DFT results

crystal & symmetry & method & result \\
\hline
PtEu$_2$BaO$_5$ & P-4b2, #117 & r2SCAN & rms vibrational amplitude of barium in the c direction at 298 K 0.098 Å; rms thermal displacement of Ba atoms normal to the c axis at 298 K 0.087 Å; rms vibrational amplitude of europium in the c direction at 298 K 0.072 Å; rms thermal displacement of Eu atoms normal to the c axis at 298 K 0.071 Å; rms vibrational amplitude of platinum in the c direction at 298 K 0.055 Å; rms thermal displacement of Pt atoms normal to the c axis at 298 K 0.065 Å \\
lithiowodginite (Ta$_3$LiO$_8$) & - & r2SCAN & rms displacement of Li along the a axis at 298 K 0.139 Å; square root of the b-axis mean-square displacement of Li at 298 K 0.175 Å; rms vibrational amplitude of lithium in the c direction at 298 K 0.121 Å; rms displacement of Ta along the a axis at 298 K 0.064 Å; square root of the b-axis mean-square displacement of Ta at 298 K 0.062 Å; rms vibrational amplitude of tantalum in the c direction at 298 K 0.063 Å \\
RhBiO$_3$ & Pnma, #62 & r2SCAN & rms displacement of Bi along the a axis at 298 K 0.071 Å; square root of the b-axis mean-square displacement of Bi at 298 K 0.093 Å; rms vibrational amplitude of bismuth in the c direction at 298 K 0.072 Å; rms displacement of Rh along the a axis at 298 K 0.056 Å; square root of the b-axis mean-square displacement of Rh at 298 K 0.054 Å; rms vibrational amplitude of rhodium in the c direction at 298 K 0.059 Å \\
LTT NiLa$_2$O$_4$ & - & r2SCAN+U & rms vibrational amplitude of lanthanum in the c direction at 298 K 0.062 Å; rms thermal displacement of La atoms normal to the c axis at 298 K 0.080 Å; rms vibrational amplitude of nickel in the c direction at 298 K 0.097 Å; rms thermal displacement of Ni atoms normal to the c axis at 298 K 0.057 Å; rms vibrational amplitude of oxygen in the c direction at 298 K 0.093 Å; rms thermal displacement of O atoms normal to the c axis at 298 K 0.098 Å \\
MnS$_2$C$_2$N$_2$ & C2/m, #12 & r2SCAN+rVV10 & rms displacement of Mn along the a axis at 298 K 0.119 Å; square root of the b-axis mean-square displacement of Mn at 298 K 0.153 Å; rms vibrational amplitude of manganese in the c direction at 298 K 0.167 Å; rms displacement of C along the a axis at 298 K 0.115 Å; square root of the b-axis mean-square displacement of C at 298 K 0.140 Å; rms vibrational amplitude of carbon in the c direction at 298 K 0.143 Å \\
DyTaO4 & P2/c & r2SCAN & rms displacement of Dy along the a axis at 298 K 0.060 Å; square root of the b-axis mean-square displacement of Dy at 298 K 0.062 Å; rms vibrational amplitude of dysprosium in the c direction at 298 K 0.061 Å; rms displacement of Ta along the a axis at 298 K 0.055 Å; square root of the b-axis mean-square displacement of Ta at 298 K 0.058 Å; rms vibrational amplitude of tantalum in the c direction at 298 K 0.052 Å \\
K2Al2Si3O10 & Fdd2 & r2SCAN & rms displacement of K along the a axis at 298 K 0.240 Å; square root of the b-axis mean-square displacement of K at 298 K 0.176 Å; rms vibrational amplitude of potassium in the c direction at 298 K 0.186 Å; rms displacement of Al along the a axis at 298 K 0.100 Å; square root of the b-axis mean-square displacement of Al at 298 K 0.090 Å; rms vibrational amplitude of aluminum in the c direction at 298 K 0.087 Å \\
Y2Cr2C3 & C2/m & r2SCAN & rms displacement of C along the a axis at 298 K 0.088 Å; square root of the b-axis mean-square displacement of C at 298 K 0.073 Å; rms vibrational amplitude of carbon in the c direction at 298 K 0.074 Å \\
Bi$_2$DyO$_4$I & P4/mmm, #123 & r2SCAN & rms vibrational amplitude of dysprosium in the c direction at 298 K 0.089 Å; rms thermal displacement of Dy atoms normal to the c axis at 298 K 0.071 Å; rms vibrational amplitude of bismuth in the c direction at 298 K 0.078 Å; rms thermal displacement of Bi atoms normal to the c axis at 298 K 0.074 Å; rms vibrational amplitude of oxygen in the c direction at 298 K 0.095 Å; rms thermal displacement of O atoms normal to the c axis at 298 K 0.080 Å \\
EuK$_2$F$_6$ & Immm, #71 & r2SCAN & rms displacement of K along the a axis at 298 K 0.124 Å; square root of the b-axis mean-square displacement of K at 298 K 0.113 Å; rms vibrational amplitude of potassium in the c direction at 298 K 0.122 Å; rms displacement of Eu along the a axis at 298 K 0.080 Å; square root of the b-axis mean-square displacement of Eu at 298 K 0.092 Å; rms vibrational amplitude of europium in the c direction at 298 K 0.091 Å \\
sarcopside-type Co$_3$P$_2$O$_8$ & P2$_1$/c, #14 & r2SCAN+U & rms displacement of O along the a axis at 298 K 0.090 Å; square root of the b-axis mean-square displacement of O at 298 K 0.080 Å; rms vibrational amplitude of oxygen in the c direction at 298 K 0.087 Å \\
CaSF & Cmce, #64 & r2SCAN & rms displacement of F along the a axis at 298 K 0.104 Å; square root of the b-axis mean-square displacement of F at 298 K 0.102 Å; rms vibrational amplitude of fluorine in the c direction at 298 K 0.104 Å \\
Cs$_2$B$_{12}$Cl$_{12}$ & R-3, #148 & r2SCAN & rms vibrational amplitude of cesium in the c direction at 298 K 0.234 Å; rms thermal displacement of Cs atoms normal to the c axis at 298 K 0.216 Å; rms vibrational amplitude of boron in the c direction at 298 K 0.177 Å; rms thermal displacement of B atoms normal to the c axis at 298 K 0.166 Å; rms vibrational amplitude of chlorine in the c direction at 298 K 0.210 Å; rms thermal displacement of Cl atoms normal to the c axis at 298 K 0.210 Å \\
Ni$_2$O$_5$S & C2/m, #12 & r2SCAN+U & rms displacement of O along the a axis at 298 K 0.111 Å; square root of the b-axis mean-square displacement of O at 298 K 0.101 Å; rms vibrational amplitude of oxygen in the c direction at 298 K 0.118 Å \\
Ta$_3$GdO$_9$ & C2/m, #12 & r2SCAN & rms displacement of O along the a axis at 298 K 0.073 Å; square root of the b-axis mean-square displacement of O at 298 K 0.082 Å; rms vibrational amplitude of oxygen in the c direction at 298 K 0.073 Å \\
V$_3$O$_7$ & C2/c, #15 & r2SCAN+U & rms displacement of V along the a axis at 298 K 0.077 Å; square root of the b-axis mean-square displacement of V at 298 K 0.063 Å; rms vibrational amplitude of vanadium in the c direction at 298 K 0.069 Å; rms displacement of O along the a axis at 298 K 0.108 Å; square root of the b-axis mean-square displacement of O at 298 K 0.097 Å; rms vibrational amplitude of oxygen in the c direction at 298 K 0.099 Å \\
YPS & Pnma & r2SCAN & rms displacement of S along the a axis at 298 K 0.074 Å; square root of the b-axis mean-square displacement of S at 298 K 0.072 Å; rms vibrational amplitude of sulfur in the c direction at 298 K 0.080 Å \\
BeZnSi$_2$N$_4$ & I-4, #82 & r2SCAN & rms vibrational amplitude of zinc in the c direction at 298 K 0.064 Å; rms thermal displacement of Zn atoms normal to the c axis at 298 K 0.059 Å; rms vibrational amplitude of beryllium in the c direction at 298 K 0.070 Å; rms thermal displacement of Be atoms normal to the c axis at 298 K 0.071 Å; rms vibrational amplitude of silicon in the c direction at 298 K 0.049 Å; rms thermal displacement of Si atoms normal to the c axis at 298 K 0.050 Å \\
WGe$_2$ & I4/mmm, #139 & r2SCAN & rms vibrational amplitude of tungsten in the c direction at 298 K 0.051 Å; rms thermal displacement of W atoms normal to the c axis at 298 K 0.052 Å; rms vibrational amplitude of germanium in the c direction at 298 K 0.058 Å; rms thermal displacement of Ge atoms normal to the c axis at 298 K 0.062 Å \\
NiP$_2$O$_6$ & C2/c, #15 & r2SCAN+U & rms displacement of O along the a axis at 298 K 0.095 Å; square root of the b-axis mean-square displacement of O at 298 K 0.098 Å; rms vibrational amplitude of oxygen in the c direction at 298 K 0.096 Å \\
IrZnBa$_3$O$_6$ & C2/c, #15 & r2SCAN & rms displacement of Ba along the a axis at 298 K 0.085 Å; square root of the b-axis mean-square displacement of Ba at 298 K 0.093 Å; rms vibrational amplitude of barium in the c direction at 298 K 0.089 Å; rms displacement of Zn along the a axis at 298 K 0.075 Å; square root of the b-axis mean-square displacement of Zn at 298 K 0.126 Å; rms vibrational amplitude of zinc in the c direction at 298 K 0.143 Å \\
GaMnB & Cmmm, #65 & r2SCAN & rms displacement of B along the a axis at 298 K 0.059 Å; square root of the b-axis mean-square displacement of B at 298 K 0.078 Å; rms vibrational amplitude of boron in the c direction at 298 K 0.069 Å \\
CuCoPtS4 & Imma & r2SCAN & rms displacement of Cu along the a axis at 298 K 0.094 Å; square root of the b-axis mean-square displacement of Cu at 298 K 0.092 Å; rms vibrational amplitude of copper in the c direction at 298 K 0.092 Å; rms displacement of Co along the a axis at 298 K 0.062 Å; square root of the b-axis mean-square displacement of Co at 298 K 0.063 Å; rms vibrational amplitude of cobalt in the c direction at 298 K 0.062 Å \\
Cu$_2$EuGe$_2$ & I4/mmm, #139 & r2SCAN & rms vibrational amplitude of europium in the c direction at 298 K 0.091 Å; rms thermal displacement of Eu atoms normal to the c axis at 298 K 0.076 Å; rms vibrational amplitude of copper in the c direction at 298 K 0.090 Å; rms thermal displacement of Cu atoms normal to the c axis at 298 K 0.109 Å; rms vibrational amplitude of germanium in the c direction at 298 K 0.087 Å; rms thermal displacement of Ge atoms normal to the c axis at 298 K 0.088 Å \\
SrBiO2Cl & Cmcm & r2SCAN & rms displacement of Sr along the a axis at 298 K 0.102 Å; square root of the b-axis mean-square displacement of Sr at 298 K 0.107 Å; rms vibrational amplitude of strontium in the c direction at 298 K 0.099 Å; rms displacement of Bi along the a axis at 298 K 0.096 Å; square root of the b-axis mean-square displacement of Bi at 298 K 0.098 Å; rms vibrational amplitude of bismuth in the c direction at 298 K 0.080 Å \\
RbClO$_4$ & Pnma, #62 & r2SCAN & rms displacement of O along the a axis at 298 K 0.214 Å; square root of the b-axis mean-square displacement of O at 298 K 0.220 Å; rms vibrational amplitude of oxygen in the c direction at 298 K 0.206 Å \\
CaMg5As4 & P-3m1 & r2SCAN & rms vibrational amplitude of calcium in the c direction at 298 K 0.097 Å; rms thermal displacement of Ca atoms normal to the c axis at 298 K 0.100 Å; rms vibrational amplitude of magnesium in the c direction at 298 K 0.109 Å; rms thermal displacement of Mg atoms normal to the c axis at 298 K 0.110 Å; rms vibrational amplitude of arsenic in the c direction at 298 K 0.090 Å; rms thermal displacement of As atoms normal to the c axis at 298 K 0.092 Å \\
Mg2FeTaO6 & R3 & r2SCAN+U & rms vibrational amplitude of magnesium in the c direction at 298 K 0.076 Å; rms thermal displacement of Mg atoms normal to the c axis at 298 K 0.070 Å; rms vibrational amplitude of iron in the c direction at 298 K 0.065 Å; rms thermal displacement of Fe atoms normal to the c axis at 298 K 0.062 Å; rms vibrational amplitude of tantalum in the c direction at 298 K 0.054 Å; rms thermal displacement of Ta atoms normal to the c axis at 298 K 0.054 Å \\
InCuS$_2$ & Pna2$_1$, #33 & r2SCAN & rms displacement of Cu along the a axis at 298 K 0.130 Å; square root of the b-axis mean-square displacement of Cu at 298 K 0.131 Å; rms vibrational amplitude of copper in the c direction at 298 K 0.126 Å; rms displacement of In along the a axis at 298 K 0.105 Å; square root of the b-axis mean-square displacement of In at 298 K 0.105 Å; rms vibrational amplitude of indium in the c direction at 298 K 0.103 Å \\
Al$_2$Ba$_3$Si$_2$ & Immm, #71 & r2SCAN & rms displacement of Si along the a axis at 298 K 0.091 Å; square root of the b-axis mean-square displacement of Si at 298 K 0.122 Å; rms vibrational amplitude of silicon in the c direction at 298 K 0.104 Å \\
Pd$_3$Sr$_2$O$_8$ & C2/m, #12 & r2SCAN & rms displacement of O along the a axis at 298 K 0.088 Å; square root of the b-axis mean-square displacement of O at 298 K 0.085 Å; rms vibrational amplitude of oxygen in the c direction at 298 K 0.087 Å \\
SrGe$_2$P$_2$ & R-3m, #166 & r2SCAN+rVV10 & rms vibrational amplitude of strontium in the c direction at 298 K 0.101 Å; rms thermal displacement of Sr atoms normal to the c axis at 298 K 0.085 Å; rms vibrational amplitude of germanium in the c direction at 298 K 0.094 Å; rms thermal displacement of Ge atoms normal to the c axis at 298 K 0.096 Å; rms vibrational amplitude of phosphorus in the c direction at 298 K 0.093 Å; rms thermal displacement of P atoms normal to the c axis at 298 K 0.083 Å \\